First-principles data

Calculations on SbTeCl (P3m1) with r2SCAN+rVV10 yield a volume of the unit cell of 93.42 Å³ and a number of formula units Z of 1.
With r2SCAN+rVV10, we obtain for Sr6PdSb2 (P-62m) a cell volume V of 319.3 Å³ and a number of formula units Z of 1.
Calculations on MgNi2O4 (Fd-3m) with DFT (r2SCAN) yield a volume of the conventional unit cell of 552.3 Å³, a number of formula units Z of 8 and a volume per atom of 9.862 Å³.
Calculations on NaNCO (R3m) with DFT (r2SCAN) yield a cell volume V (hexagonal axes, 12 atoms) of 165.5 Å³.
Calculations on Ba6Nb2O11 (P1) with DFT-PBE yield a unit cell volume of 355.1 Å³ and a number of formula units Z of 1.
With rigid-ion Morse (force field), we obtain for octalithium stannate (R-3) a volume of the unit cell (hexagonal axes, Z = 3) of 401.5 Å³ and a volume per atom of 8.922 Å³.
Calculations on NaAu(NO3)4 (P2_1/c) with DFT (r2SCAN) yield a unit cell volume of 480.2 Å³, a number of formula units Z of 2 and a volume per atom of 13.34 Å³.
With hybrid DFT (HSE06), we obtain for Mg3ZnZr4Rh4 (I4mm) a volume of the conventional unit cell of 420.6 Å³ and a number of formula units Z of 2.
With PET-OMat-S (machine-learned potential), we obtain for silver antimony sulfide (I4_1/amd) a unit-cell volume of 344.2 Å³ and a number of atoms in the cell of 16.
With PET-OMat-S (machine-learned potential), we obtain for In2GaSbAs2 (P3m1) a unit cell volume of 180.1 Å³, a number of atoms in the cell of 6 and a volume per atom of 30.02 Å³.
Calculations on Mn2Co4AlSn (R-3m) with DFT-PBEsol yield a cell volume V (hexagonal axes, 24 atoms) of 287.9 Å³.
With DFT (r2SCAN), we obtain for PtCu2Au (Fm-3m) a cell volume (16 atoms) of 221.9 Å³.
With PET-MAD-S 1.6 (machine-learned potential), we obtain for Ag2Tl2S3Te (P1) a conventional cell volume of 220.7 Å³ and a number of formula units Z of 1.
Calculations on ordered KMg0.5Zn0.5F3 (Fm-3m) with DFT-PBEsol yield a unit-cell volume (40 atoms) of 518.5 Å³ and a volume per atom of 12.96 Å³.
With r2SCAN+rVV10, we obtain for cadmium telluride (P6_422) a conventional cell volume (Z = 3) of 184.9 Å³.
Calculations on Na2MnSnS4 (I-4) with DFT (r2SCAN) yield a unit cell volume (Z = 2) of 406.5 Å³.